DFT results

According to HSE06, K2ZnSnO4 (I-4, No. 82) has a volume of the unit cell of 270.7 Å³ and a number of atoms in the cell of 16.

According to rVV10, La5Ge3 (P6_3/mcm, No. 193) has a volume of the unit cell of 497.8 Å³ and a number of formula units Z of 2.

At the PBEsol level, 211 MAX phase Ta2AlC shows a cell volume (Z = 2) of 112.9 Å³.

According to r2SCAN, Ta2RuRhGaAl (Amm2, No. 38) has a cell volume V (12 atoms) of 181.5 Å³ and a volume per atom of 15.12 Å³.

According to r2SCAN, TbReB4 (Pbam, No. 55) has a unit cell volume (24 atoms) of 249.4 Å³ and a volume per atom of 10.39 Å³.

At the SevenNet-0 (machine-learned potential) level, PbSnOF2 (Pmmn, No. 59) shows a unit cell volume (Z = 4) of 384.6 Å³.

According to r2SCAN, LaRe3CoB4 (P-1) has a volume of the conventional unit cell (Z = 2) of 227.5 Å³.

According to r2SCANh, Ta2AsP (Cm) has a conventional cell volume of 262.7 Å³, a number of formula units Z of 4 and a volume per atom of 16.42 Å³.

At the PBEsol level, fluorite-type tin dioxide (Fm-3m, No. 225) shows a unit cell volume (Z = 4) of 131.5 Å³ and a volume per atom of 10.96 Å³.

At the PBEsol level, ZrTl6 (Fm-3m, No. 225) shows a unit cell volume (Z = 4) of 760.5 Å³.

According to PET-OMAD-S (machine-learned potential), Pd2GeSi (Pmn2_1, No. 31) has a cell volume V of 121.2 Å³, a number of formula units Z of 2 and a volume per atom of 15.15 Å³.

At the r2SCAN level, Zr2NbN2 (P4/nmm, No. 129) shows a cell volume V (Z = 2) of 134.7 Å³.

According to r2SCAN, AgAuF2 (R-3m, No. 166) has a conventional cell volume (hexagonal axes, Z = 3) of 184.2 Å³.

According to PBEsol, Nb2FeZn (Cmmm, No. 65) has a cell volume V (8 atoms) of 117.4 Å³.

At the r2SCAN level, Ca2P2Se6 (P2_1/c, No. 14) shows a cell volume V of 506.6 Å³ and a number of formula units Z of 2.

According to r2SCAN, AlB2-type vanadium diboride has a volume of the conventional unit cell of 23.25 Å³ and a number of formula units Z of 1.

According to CHGNet 0.3.0+D3(BJ) (machine-learned potential), zinc-blende AlAs (F-43m) has a unit cell volume (8 atoms) of 180.2 Å³.

According to r2SCAN+rVV10, BaSr3Si2 (Pmn21) has a unit cell volume (12 atoms) of 410.8 Å³.

According to r2SCAN+D3(BJ), NaHSe (C2/m) has a unit cell volume of 273.4 Å³ and a number of formula units Z of 4.

According to r2SCAN, Zr3MnAl3Si2 (P-62m, No. 189) has a volume of the conventional unit cell (9 atoms) of 151.4 Å³.

According to r2SCAN, AgAu4Sn (C2/m, No. 12) has a unit cell volume of 221.3 Å³, a number of formula units Z of 2 and a volume per atom of 18.44 Å³.

According to HSE06, lithium tungstate (Fmm2, No. 42) has a volume of the conventional unit cell of 298.8 Å³, a number of atoms in the cell of 28 and a volume per atom of 10.67 Å³.

At the r2SCAN+D3(BJ)-ATM level, MgV4GaC2 (P-6m2) shows a unit-cell volume (Z = 1) of 98.73 Å³.

According to r2SCAN, ZrNH (P4_2/mmc, No. 131) has a conventional cell volume (6 atoms) of 63.33 Å³.